At the a photodiode's simulation (drift-diffusion, with HSE06's gap and AMSET on r2SCAN's bands) level, Sc4In2O9 (P-3c1) (wavelength: 213, thickness: 1200, diameter: 40, bias: 3, gap: HSE06, bands: semilocal) shows a photodiode 3 dB bandwidth of 14.02 GHz, a QE at 213 nm of 100 %, a bandwidth-efficiency product (BEP) of 14.02 GHz and a saturation current density J_sat of 3322.9 A/cm².